Computed values

PTeCl (space group P63mc, no. 186) by r²SCAN+D4 → unit cell volume 149.9 Å³, number of atoms in the cell 6
ordered Sn0.5Ge1.5O3 (space group R3, no. 146) by rev-vdW-DF2 → unit cell volume (hexagonal axes) 439.9 Å³, number of atoms in the cell 30, volume per atom 14.66 Å³
MgHF (space group Cmmm, no. 65) by PET-MAD-S 1.6 (machine-learned potential) → unit cell volume (12 atoms) 126.9 Å³
HfWAlC (space group P-6m2, no. 187) by DFT (PBE) → unit cell volume 119.1 Å³, number of formula units Z 2
Ba2TcSe4 (space group I4/mmm, no. 139) by DFT (r2SCAN) → unit cell volume 393.9 Å³, number of formula units Z 2, volume per atom 28.13 Å³
HfPtSSe3 (space group Pm, no. 6) by r²SCAN+D3(BJ) → unit cell volume (Z = 1) 134.4 Å³, volume per atom 22.40 Å³
Zr2Ni2GeSb (space group I-42d, no. 122) by DFT (PBEsol) → unit cell volume (24 atoms) 420.7 Å³, volume per atom 17.53 Å³
ZnIn2SnP4 (space group Pmm2, no. 25) by PET-OMat-S (machine-learned potential) → unit cell volume 199.2 Å³, number of atoms in the cell 8, volume per atom 24.89 Å³
Ga4Al2As5P (space group P1) by PBEsol+D3 → unit cell volume 266.6 Å³, number of atoms in the cell 12, volume per atom 22.22 Å³
MoZrW2C4 (space group P2/m) by PET-OMAD-S (machine-learned potential) → unit cell volume (Z = 1) 85.84 Å³
RbNaBe2P2 (space group P4mm, no. 99) by DFT (PBEsol) → unit cell volume 116.6 Å³, number of formula units Z 1
SiGa (space group F-43m, no. 216) by DFT (r2SCAN) (remark: doubtful) → unit cell volume 175.4 Å³, number of formula units Z 4, volume per atom 21.92 Å³
Zn2In2N3F (space group Pmc21) by r²SCAN+rVV10 → unit cell volume 227.5 Å³, number of atoms in the cell 16, volume per atom 14.22 Å³
Y2ReB6 (space group Pbam) by DFT (r2SCAN) → unit cell volume (Z = 4) 390.2 Å³
Ga8N3Sb5 (space group P3m1, no. 156) by DFT (r2SCAN) → unit cell volume (16 atoms) 350.6 Å³, volume per atom 21.91 Å³
Gd3AuO6 (space group P-1, no. 2) by DFT (PBE) → unit cell volume 144.2 Å³, number of atoms in the cell 10